Simulation summary

Task: estimate the N12-SX result for SnGe3O4 [Pm].
Answer: theoretical E$_g$ 1.53 eV

Task: estimate the r²SCAN+rVV10 result for AsPoBr [P3m1, No. 156].
Answer: energy spacing of the two uppermost valence bands 1.15 eV

Q: What does r2SCAN give for SrNiIn2 [Cmcm]?
A: The N_4d(E$_F$) of Sr in states/(eV·Sr atom) is 0.51, the N_3d(E$_F$) of Ni in states/(eV·Ni atom) is 0.49, the N_5s(E$_F$) of In in states/(eV·In atom) is 0.043 and the N_5p(E$_F$) of In in states/(eV·In atom) is 0.51.

Q: What does r2SCAN give for BaHgSe$_2$O$_6$ [R$\bar{3}$, No. 148]?
A: The electric field gradient V$_{zz}$ at Ba is 1.87 ×10²¹ V/m², the Ba quadrupolar asymmetry parameter η$_Q$ is 0.00, the magnitude of e²qQ/h at the Ba site is 10.7 MHz, the highest ν$_{NQR}$(Ba) is 5.34 MHz, the electric field gradient V$_{zz}$ at Se is -34.5 ×10²¹ V/m² and the Se quadrupolar asymmetry parameter η$_Q$ is 0.00.

Task: estimate the r²SCAN+rVV10 with HSE06 band edges result for interstitial W in 2H-WS2 [P63/mmc].
Answer: zero-phonon line for electron capture in charge state +2 0.93 eV, d$_{FC}$ (electron capture, initial charge state +2) 0.07 eV, emission peak energy for radiative electron capture in charge state +2 0.85 eV and emission bandwidth at 300 K for electron capture by a center of charge +2 0.14 eV

Task: estimate the r2SCAN result for GaAlSb2 [Cm].
Answer: electronic density of states near the Fermi level (within about 0.2 eV) 0.363 states/eV per atom and average Fermi velocity 9.830 10⁵ m/s

Q: What does r2SCAN give for SnCu$_3$O$_4$ [Cm, No. 8]?
A: The saturation magnetization is 0.12 T and the spin polarisation P(E$_F$) is -95 %.

Q: What does r²SCAN+rVV10 give for a-GeAsTe (atomic ratio Ge:As:Te = 22:27:51) (remark: a learned potential made the glass)?
A: The density d is 5.32 g/cm3.

Q: What does r²SCAN shifted to the HSE06 gap give for CrGdON [Pca2$_1$, No. 29]?
A: The theoretical blueshift of the absorption onset from the bandgap is 0.19 eV, the absorption threshold for vertical transitions at α = 10 μm⁻¹ is 2.02 eV, the linear absorption coefficient (direct transitions, 589 nm) is 21 per μm and the photovoltaic efficiency limit of a 0.5 μm film from direct optical transitions is 23.4 %.

Task: estimate the r2SCAN result for ZnNi$_3$Zr$_2$ [P6$_3$/mmc, No. 194].
Answer: width of the energy range where the principal components of Re ε differ in sign 0.00 eV and average interband ε₂ between 800 and 2500 nm 54

Task: estimate the r2SCAN result for ZrSc$_2$N$_3$ [Immm, No. 71].
Answer: superconducting gap Δ 0.036 meV, superconducting London penetration depth 41 nm, coherence length 3700 nm, phonon-enhanced Sommerfeld coefficient 3.6 mJ/(K² mol of formula units), total density of states at E$_F$ (spin up + spin down) 0.19 per eV per atom and intraband plasma frequency Ω$_p$ 5.6 eV

Task: estimate the r2SCAN result for AlSr$_2$Si$_2$ [C2/m, No. 12].
Answer: average QTAIM charge of Sr 1.31 e, average QTAIM charge of Al 0.85 e and average QTAIM charge of Si -1.74 e

Task: estimate the r2SCAN result for Hg$_2$SeS [I$\bar{4}$2d, No. 122].
Answer: atomic volume 27.8 Å^3/atom

Task: estimate the r2SCAN result for PdHgRb$_2$F$_6$ [Fm$\bar{3}$m, No. 225].
Answer: maximum sphere-projected spin moment 1.32 μB

Task: estimate the r2SCAN result for the (2-11) surface of Ti2Ta3W [P-1].
Answer: E$_{vac}$ − E$_F$ 4.72 eV

Q: What does r2SCAN give for the (110) facet of A15 V$_3$Ge [Pm$\bar{3}$n, No. 223] (a half layer of Ge termination above V)?
A: The surface energy per unit area is 2.37 J/m².

Q: What does r²SCAN with spin–orbit coupling give for electrons in YAuO2 [R-3m]?
A: The Seebeck coefficient at 600 K and a carrier concentration of 1e+18 cm⁻³ is -595 uV/K, the Seebeck coefficient at 600 K and a carrier concentration of 1e+19 cm⁻³ is -397 uV/K, the Seebeck coefficient at 600 K and a carrier concentration of 1e+20 cm⁻³ is -208 uV/K and the Seebeck coefficient at 600 K and a carrier concentration of 1e+21 cm⁻³ is -70 uV/K.

Q: What does HSE06 with spin–orbit coupling give for mobile holes (h⁺) in As$_2$TeSe$_2$ [R$\bar{3}$m, No. 166]?
A: The Seebeck coefficient at 900 K and a carrier concentration of 1e+18 cm⁻³ is -124 uV/K, the Seebeck coefficient at 900 K and a carrier concentration of 1e+19 cm⁻³ is 235 uV/K, the Seebeck coefficient at 900 K and a carrier concentration of 1e+20 cm⁻³ is 300 uV/K and the Seebeck coefficient at 900 K and a carrier concentration of 1e+21 cm⁻³ is 139 uV/K.

Q: What does r2SCAN give for Ni$_2$Mn$_3$Cr [Amm2, No. 38] (at 8 gigapascals)?
A: The a-axis length is 3.991 Å, the b-axis length is 2.395 Å, the unit-cell edge length c is 12.86 Å, the ρ$_{calc}$ is 9.028 g/cm3, the mean distance to the closest neighbouring atom is 2.393 Å and the d$_{min}$(Mn–first shell) is 2.390 Å.

Q: What does r2SCAN give for SrCdInGa2 [I-4m2]?
A: The electric field gradient V$_{zz}$ at Sr is 2.24 ×10²¹ V/m², the Sr quadrupolar asymmetry parameter η$_Q$ is 0.00, the magnitude of e²qQ/h at the Sr site is 16.5 MHz, the highest ν$_{NQR}$(Sr) is 2.75 MHz, the electric field gradient V$_{zz}$ at Cd is -7.05 ×10²¹ V/m² and the Cd quadrupolar asymmetry parameter η$_Q$ is 0.00.

Q: What does r2SCAN give for AlZn$_2$AgS$_4$ [I$\bar{4}$, No. 82]?
A: The ΔH$_f$ is -0.92 eV per atom.

Task: estimate the HSE06 result for Pt$_2$Mo [Immm, No. 71] (at 4 gigapascals).
Answer: electronic density of states near the Fermi level (within about 0.2 eV) 0.477 states/eV per atom and average Fermi velocity 6.600 10⁵ m/s

Task: estimate the G0W0 from r²SCAN result for Mg2SiO4 [Fd-3m].
Answer: theoretical direct QP gap (G₀W₀+SOC) 8.66 eV and theoretical G₀W₀+SOC gap difference E$_g$(direct) − E$_g$(fundamental) 0.02 eV

Task: estimate the r2SCAN result for Pd$_2$FeTe$_2$ [Ibam, No. 72].
Answer: m(Fe) 2.95 μB and m(Te) -0.04 μB